crystal	space group	theory	result
trigonal BaSr2TiSn2O9	P-3m1, trigonal	PBE	unit cell volume 203.7 Å³; number of formula units Z 1
Pb2Cu2O7	Fd-3m	r2SCAN+U	cell volume (88 atoms) 990.9 Å³; volume per atom 11.26 Å³
Rb3K3OTe2	Fmm2	r2SCAN	conventional cell volume 1292 Å³; number of atoms in the cell 36
AsS	P-3m1	SevenNet-l3i5+D3(BJ) (machine-learned potential)	cell volume (Z = 6) 236.1 Å³; volume per atom 19.67 Å³
La6N2Se3S	C2	PET-OMat-S (machine-learned potential)	unit-cell volume 588.5 Å³; number of formula units Z 2; volume per atom 24.52 Å³
tetragonal ordered Mg0.5Cd0.5Te	P-4m2, tetragonal	PBEsol	unit-cell volume (4 atoms) 135.2 Å³
rhombohedral In4NPSb2	R3m, rhombohedral	PBEsol	unit cell volume (hexagonal axes) 646.7 Å³; number of atoms in the cell 24
rhombohedral CsCuF6	R-3, rhombohedral	HSE06	volume of the conventional unit cell (hexagonal axes) 432.5 Å³; number of formula units Z 3
IrPd3Pt12	P4/mmm	r2SCAN	unit cell volume (16 atoms) 241.9 Å³
triclinic Zr3O7	P-1, triclinic	r2SCAN+rVV10	unit cell volume 964.8 Å³; number of formula units Z 8
tetragonal Ag16Mg8RuSi7Se32	P-42m, tetragonal	HSEsol	unit-cell volume 1571 Å³; number of atoms in the cell 64
ZnNiFe4O8	R3m	r2SCAN	unit-cell volume (hexagonal axes, 42 atoms) 446.4 Å³
Y3MnO6	P-1	r2SCAN+U	unit-cell volume 273.6 Å³; number of formula units Z 2
Ba4PuS6	R-3c	r2SCAN+rVV10	volume of the conventional unit cell (hexagonal axes) 1944 Å³; number of formula units Z 6; volume per atom 29.45 Å³
rhombohedral RhPt3Sb8	R-3, rhombohedral	PET-OMat-S (machine-learned potential)	volume of the unit cell (hexagonal axes, 36 atoms) 831.5 Å³
monoclinic Pb2CdSnSe4	P2/m, monoclinic	PBEsol	conventional cell volume 210.2 Å³; number of atoms in the cell 8
rhombohedral Pb6SnS7	R-3m, rhombohedral	PBEsol	cell volume (hexagonal axes, 42 atoms) 1067 Å³
hexagonal ZrSiC2	P63mc, hexagonal	PBEsol	cell volume 105.0 Å³; number of atoms in the cell 8; volume per atom 13.12 Å³
GeSi2	I41/amd	r2SCAN	cell volume V (12 atoms) 250.9 Å³
triclinic C6H12N2O8	P-1, triclinic	r2SCAN+D3(BJ)	unit cell volume 242.1 Å³; number of atoms in the cell 28
rutile-type ZrO2	P42/mnm	MACE-MPA-0 (machine-learned potential)	cell volume V (6 atoms) 79.98 Å³; volume per atom 13.33 Å³
cubic Sc4As3N	Pm-3m, cubic	r2SCAN-L	unit cell volume 147.2 Å³; number of atoms in the cell 8
tetragonal Y4AlS3	I4/mmm, tetragonal	HSEsol	cell volume V 350.7 Å³; number of atoms in the cell 16
rhombohedral KTiTe2	R-3m, rhombohedral	r2SCAN+rVV10	volume of the conventional unit cell (hexagonal axes) 356.5 Å³; number of atoms in the cell 12
monoclinic TiVTe4	P2/m, monoclinic	rVV10	volume of the conventional unit cell (6 atoms) 163.4 Å³; volume per atom 27.24 Å³
monoclinic Rb2InScS4	P2/m, monoclinic	SevenNet-l3i5 (machine-learned potential)	volume of the conventional unit cell 201.9 Å³; number of atoms in the cell 8
orthorhombic SnPbGe2	Pmm2, orthorhombic	PBEsol	cell volume (4 atoms) 95.96 Å³; volume per atom 23.99 Å³
trigonal ScInGa2Se6	P-3m1, trigonal	PBEsol	volume of the conventional unit cell (Z = 1) 245.6 Å³
tetragonal Ni6GaAs	P4/mmm, tetragonal	PET-OMat-S (machine-learned potential)	volume of the unit cell 91.37 Å³; number of atoms in the cell 8; volume per atom 11.42 Å³
perovskite HoCoO3	-	r2SCAN+U	unit-cell volume (20 atoms) 202.2 Å³; volume per atom 10.11 Å³
orthorhombic TaCrN2	Pmm2, orthorhombic	PBE	cell volume V 38.54 Å³; number of formula units Z 1
K2AgVS4	Fddd	SCAN	unit cell volume (64 atoms) 1654 Å³; volume per atom 25.84 Å³